Calculated properties

Nb5Rh4Ir (No. 123) / r2SCAN / imaginary part of the interband dielectric function at 0.5 eV: 46 / imaginary part of the interband dielectric function at 0.75 eV: 29 / imaginary part of the interband dielectric function at 1 eV: 21 / imaginary part of the interband dielectric function at 1.25 eV: 15 / imaginary part of the interband dielectric function at 1.5 eV: 18 / imaginary part of the interband dielectric function at 2 eV: 34
C14 CeOs2 (No. 194) / r2SCAN / imaginary part of the interband dielectric function at 0.5 eV: 79 / imaginary part of the interband dielectric function at 0.75 eV: 77 / imaginary part of the interband dielectric function at 1 eV: 72 / imaginary part of the interband dielectric function at 1.25 eV: 53 / imaginary part of the interband dielectric function at 1.5 eV: 39 / imaginary part of the interband dielectric function at 2 eV: 34
VCuAu2 (No. 123) / r2SCAN / imaginary part of the interband dielectric function at 0.5 eV: 66 / imaginary part of the interband dielectric function at 0.75 eV: 44 / imaginary part of the interband dielectric function at 1 eV: 33 / imaginary part of the interband dielectric function at 1.25 eV: 30 / imaginary part of the interband dielectric function at 1.5 eV: 30 / imaginary part of the interband dielectric function at 2 eV: 23
Ca5PtGa2 (No. 140) / r2SCAN / imaginary part of the interband dielectric function at 0.5 eV: 64 / imaginary part of the interband dielectric function at 0.75 eV: 41 / imaginary part of the interband dielectric function at 1 eV: 35 / imaginary part of the interband dielectric function at 1.25 eV: 22 / imaginary part of the interband dielectric function at 1.5 eV: 14 / imaginary part of the interband dielectric function at 2 eV: 11
Hf2MnIr (No. 123) / r2SCAN / imaginary part of the interband dielectric function at 3 eV: 23 / imaginary part of the interband dielectric function at 5 eV: 9.9
La3N2Se (No. 164) / r2SCAN / imaginary part of the interband dielectric function at 0.5 eV: 0.42 / imaginary part of the interband dielectric function at 0.75 eV: 8.0 / imaginary part of the interband dielectric function at 1 eV: 17 / imaginary part of the interband dielectric function at 1.25 eV: 5.1 / imaginary part of the interband dielectric function at 1.5 eV: 2.6 / imaginary part of the interband dielectric function at 2 eV: 0.64
ScZrIrPt (No. 216) / r2SCAN / imaginary part of the interband dielectric function at 3 eV: 7.1 / imaginary part of the interband dielectric function at 5 eV: 13
TiW4B6 (No. 65) / r2SCAN / imaginary part of the interband dielectric function at 3 eV: 14 / imaginary part of the interband dielectric function at 5 eV: 12